- GaBAsSb [R3m], +0.8% biaxial strain in the (0001) plane: r²SCAN computed smallest direct gap 0.974 eV
- Mg4ReN5 [I-4]: r²SCAN magnetic moment 0.00 μB per atom
- BNI [Cmc2₁]: HSE computed least direct gap 1.92 eV, computed band gap with spin-orbit coupling 1.27 eV
- In2AlAsSb2 [P3m1], at 4 GPa: SevenNet-l3i5+D3(BJ) (machine-learned potential) lowest optical phonon at the zone centre (negative if imaginary) 16.51 cm⁻¹
- ScAlN2 [R3m], -0.5% uniaxial strain along [1-100]: GGA-PBEsol (remark: doubtful) hole mass (harmonic mean over directions) 2.186 m_e
- CdI2-type hafnium diselenide, two-dimensional crystal, 4 layers: PBE+D3(BJ) surface ionization energy 5.43 eV
- La4Mg3MnNi16 [P-43m]: r²SCAN density 7.64 g/cm³, cohesive energy 4.33 eV/atom, states at Fermi level 0.671 per eV per atom
- LiAs2O3I [P321]: HSE computed least direct gap 3.75 eV